DFT results

Q: What does DFT-PBEsol give for FeCu2 (Fmmm) (remark: not the ground state)?
A: The cell volume V (12 atoms) is 134.8 Å³.

Q: What does DFT-PBEsol give for monoclinic GaIn3N4 (Pm)?
A: The cell volume V is 115.1 Å³ and the number of formula units Z is 1.